Calculated properties

Compound & Space group & System & Theory & Remark & Result \\
\hline
TiWMn4 & F-43m & - & MACE-MPA-0 (machine-learned potential) & - & cell volume per atom 12.6 Å^3/atom \\
RuMnYGe$_{2}$ (001) surface & I-4m2, #119 & terminated by half a plane of Y over Ge & DFT (r2SCAN) & - & average surface formation energy 1.54 J m-2; directionally averaged mean tensile surface stress f 1.0 N/m \\
Ta4MoS8 & P63/mmc & - & DFT (r2SCAN) & metallic, and in good metals electrons carry most of the heat & bulk-to-shear modulus ratio 1.38; P-wave velocity V$_{P}$ 5.09 km/s; transverse acoustic velocity 3.09 km/s; average speed of sound 3.41 km/s; θ$_{Debye}$ 386 K; minimum lattice thermal conductivity κ$_{min}$ 0.91 W m-1 K-1 \\
Zn$_{7}$Mg$_{2}$Ca$_{3}$ & R-3m, #166 & - & DFT (r2SCAN) & - & absorption cross section per unit volume of a small sphere in water from 400 to 700 nm 22 μm²/μm³; absorption cross section per unit volume of a small sphere in water from 700 to 1350 nm 3.2 μm²/μm³ \\